Computed values

According to MACE-MPA-0 (machine-learned potential), orthorhombic iridium monosilicide has a cell volume of 115.2 Å³ and a number of atoms in the cell of 8. According to PET-OMat-S (machine-learned potential), hexagonal Ge1 Pd2 in P6_3/mmc has a cell volume of 91.97 Å³, a number of atoms in the cell of 6 and a volume per atom of 15.33 Å³. According to PET-MAD-S 1.6 (machine-learned potential), hexagonal S1 Zr2 in P6_3/mmc has a cell volume of 122.6 Å³ and a number of formula units Z of 2. According to r²SCAN+D3(BJ), monoclinic Cd5 Hg1 O6 in C2/m has a cell volume of 318.2 Å³, a number of atoms in the cell of 24 and a volume per atom of 13.26 Å³.